Calculated properties

Calculations on Ga2AlN2Sb (P63mc) with rev-vdW-DF2 yield a unit cell volume (12 atoms) of 196.4 Å³ and a volume per atom of 16.37 Å³.
Calculations on rock-salt scandium(III) nitride with r2SCAN meta-GGA yield a unit cell volume (8 atoms) of 91.03 Å³.
Calculations on grattarolaite (Fe3O3(PO4)) (R3m) with r2SCAN meta-GGA yield a unit cell volume (hexagonal axes) of 380.2 Å³ and a number of atoms in the cell of 33.
Calculations on hexagonal MoN₂Zr (P6̄, No. 174) with PET-OMat-S (machine-learned potential) yield a unit cell volume (12 atoms) of 141.9 Å³.